[r²SCAN] CoPt3 in Pmmm: states at the Fermi level = 0.87 per eV per atom
[r²SCAN] Sc₄AgIn in C2/m, #12: states at the Fermi level = 0.48 per eV per atom
[r²SCAN] Pd6AgAu in C2/m: states at the Fermi level = 1.07 per eV per atom
[r²SCAN] NbFeRu2 in Fm-3m: states at the Fermi level = 0.28 per eV per atom